Calculated properties

With r²SCAN, we obtain for the CoGeS(001) surface (P21/c) (top layer Ge, then S) a directionally averaged tensile surface stress of 0.1 N/m.
With r²SCAN, we obtain for the (103) surface of AgInSbS4 (Imma) (ending in half a plane of Sb over 3 S) a directionally averaged tensile surface stress of 0.2 N/m.
With r2SCAN+rVV10, we obtain for a (001)-oriented surface of Ba2SiS4 (barium thiosilicate) (Pnma) (top layer Ba, then 2 S, BaS2, Si, Si and BaS) a directionally averaged tensile surface stress of 0.3 N/m.
Calculations on the ZrCrSi2(110) surface (Pbam) (top layer 2 Si, then 2 Zr) with r²SCAN yield a directionally averaged tensile surface stress of 1.4 N/m.
Calculations on the Tl2HgSnSe4(110) surface (I-42m) (top layer half a plane of Tl, then Se) with r2SCAN+rVV10 yield a directionally averaged tensile surface stress of 0.3 N/m.
Calculations on the FeIr2(001) surface (Cmcm) (top layer FeIr2, then FeIr2) with r²SCAN yield a directionally averaged tensile surface stress of 3.4 N/m.
With r2SCAN+rVV10, we obtain for the ordered Ga0.5Al0.5Sb(001) surface (P-4m2) (top layer half a plane of Ga, then Sb) a directionally averaged tensile surface stress of 0.3 N/m.
With r²SCAN, we obtain for the (001) surface of BaMo2TeO9 (P21) (ending in Ba over O) a directionally averaged tensile surface stress of 0.4 N/m.
Calculations on the (10-10) surface of Ba12Cl5F19 (P-62m) (ending in F over Ba) with r²SCAN yield a directionally averaged tensile surface stress of 0.3 N/m.
Calculations on the C2H4LiO5P(010) surface (P21/c) (top layer H, then Li) with r2SCAN+rVV10 yield a directionally averaged tensile surface stress of 0.0 N/m.
With r2SCAN+rVV10, we obtain for the (111) surface of BaSr5Te6 (C2/m) (ending in Sr2Te2 over BaSrTe2) a directionally averaged tensile surface stress of 0.4 N/m.
With r²SCAN, we obtain for the δ′-dititanium nitride(101) surface (top layer Ti, then TiN) a directionally averaged tensile surface stress of 0.8 N/m.
Calculations on the Pr6RuBr10(010) surface (P-1) (top layer Br, then Br and Pr) with r2SCAN+rVV10 (remark: 4f levels left out) yield a directionally averaged tensile surface stress of 0.0 N/m.
With r²SCAN, we obtain for the UAu2Al(100) surface (Pnma) (top layer 2 Au, then Al) a directionally averaged tensile surface stress of 1.6 N/m.
Calculations on the NiPtSi2(001) surface (P21/m) (top layer Si, then Pt) with r²SCAN yield a directionally averaged tensile surface stress of 1.7 N/m.
Calculations on the V3(P2S6)2(101) surface (C2) (top layer 2 P, then 2 S) with r2SCAN+rVV10 yield a directionally averaged tensile surface stress of 0.6 N/m.
Calculations on the ZrTaC2(0001) surface (R-3m) (top layer half a plane of Zr, then C) with r²SCAN yield a directionally averaged tensile surface stress of 1.9 N/m.
Calculations on the Rb2ZnH4(100) surface (Pnma) (top layer Rb, then H) with r²SCAN yield a directionally averaged tensile surface stress of 0.2 N/m.
Calculations on the HfNbO4(110) surface (I41md) (top layer 2 O, then HfNb) with r²SCAN yield a directionally averaged tensile surface stress of 1.1 N/m.
Calculations on the Mg2TaN3(110) surface (C2/c) (top layer MgN, then Mg) with r²SCAN yield a directionally averaged tensile surface stress of -0.5 N/m.